Calculated properties

TlIn2Br2Cl [I4/mmm]; HSE06 hybrid DFT; calculated min. direct gap: 1.70 eV; calculated band gap with SOC: 1.59 eV; calculated minimum direct band gap with spin-orbit coupling: 1.59 eV
rutile RuO<sub>2</sub>; r2SCAN meta-GGA; average linear coefficient of thermal expansion (CTE) at 100 K: 1.1 10⁻⁶/K; average linear coefficient of thermal expansion (CTE) at 200 K: 3.1 10⁻⁶/K; average linear coefficient of thermal expansion (CTE) at 300 K: 4.6 10⁻⁶/K; average linear coefficient of thermal expansion (CTE) at 400 K: 5.4 10⁻⁶/K; average linear coefficient of thermal expansion (CTE) at 500 K: 5.9 10⁻⁶/K; average linear coefficient of thermal expansion (CTE) at 700 K: 6.3 10⁻⁶/K; vs lab value: linear thermal expansion coefficient 3.6 10⁻⁶/K (polycrystal, 293 K)
YPd<sub>2</sub>Ga<sub>3</sub> [Cmcm, orthorhombic]; r2SCAN meta-GGA; worst-axis ρ<sub>0λ</sub>: 18.5 ×10⁻¹⁶ Ω m²
Ag<sub>2</sub>BeSiSe<sub>4</sub> [I-4, tetragonal]; an optimally tuned hybrid (PBE-based); tuned fraction of short-range exact exchange: 33.3 %; quadratic spread of the Wannier function used to tune the functional: 2.36 Å²
AgSn<sub>2</sub> [I4/mcm, tetragonal]; r2SCAN meta-GGA; B<sub>0</sub>: 64 GPa
Sr2Sc2Bi2P [I4/mmm]; r2SCAN+rVV10; V<sub>zz</sub> at the P nucleus: 2.76 ×10²¹ V/m²; EFG asymmetry parameter η at the P site: 0.00
PdP<sub>2</sub> [C2/c, monoclinic]; r2SCAN shifted to the HSE06 gap; long-wavelength limit of the optical refractive index n<sub>∞</sub>: 4.03; electronic dielectric constant: 16.2; index of refraction n for 589 nm light: 4.24; optical birefringence (λ → ∞): 0.227; birefringence value (Δn) at λ = 589 nm: 1.406; photon energy at which the direct absorption coefficient reaches 1 μm⁻¹: 1.39 eV
Bi<sub>2</sub>O<sub>2</sub>(SO<sub>3</sub>) [Aem2, orthorhombic]; r2SCAN+rVV10; electron polaron level depth (E<sub>CBM</sub> − ε<sub>pol</sub>): 1.77 eV; electron self-trapping energy: 0.51 eV; small electron polaron binding energy on a metal or metalloid site: 0.51 eV
SiC [P3m1], at 300 K; r2SCAN meta-GGA; κ<sub>L</sub>,a: 430 W/(m K); κ<sub>ph</sub> ∥ b: 430 W/(m K); phonon thermal conductivity parallel to c: 350 W/(m K); vs lab value: SiC (4H, P63mc): thermal conductivity 345 W/(m K) (single crystal, along c, 300 K, semi-insulating); SiC (6H, P63mc): thermal conductivity 4.9 W/(cm K), or 490 W/(m K) (in the basal plane, 298 K)
Sr4Ga2Ge2BiAs [Pm]; r2SCAN meta-GGA (remark: doubtful: it includes the strain energy of another functional's geometry); ΔE<sub>f</sub>: -0.71 eV atom⁻¹
RbSb<sub>4</sub>F<sub>13</sub> [I4/m, tetragonal]; r2SCAN+rVV10; average Bader charge of Rb: 0.92 e; average Bader charge of Sb: 2.22 e; average Bader charge of F: -0.75 e
Sr4AuN [I41/a]; r2SCAN meta-GGA; mean Sr Bader volume: 27.3 Å³; mean Au Bader volume: 62.2 Å³; mean N Bader volume: 28.8 Å³